DFT results

Formula & Space group & Case & Method & Remark & Result & lab value \\
\hline
monoclinic Rb3Co2O5 & Pm, no. 6 & - & r²SCAN+U & the magnetic order is undecided & largest atomic moment 2.89 μB; magnetisation 0.06 T; lead of parallel spins over the best other order -270 meV per magnetic atom & - \\
trigonal Li2Pt(OH)6 & P312, no. 149 & - & r²SCAN+rVV10 & - & density 4.50 g/cm³; energy above competing phases 78 meV/atom; cohesive energy 3.89 eV/atom & - \\
orthorhombic Cs2ZrO3 & Cmcm, no. 63 & - & HSE06 & - & volume 21.9 Å³/atom & - \\
antifluorite Na2Te & - & +0.8% uniaxial strain along [110] & PBEsol & - & density 3.025 g/cm³; mean distance to the nearest neighbour 3.133 Å; shortest distance from Te to its first shell of neighbours 3.133 Å; longest distance from Te to its first shell of neighbours 3.147 Å; mean transverse strain -0.200 % & unstrained Na2Te (fluorite, Fm-3m): density = 2.93 g/cm³ (X-ray) \\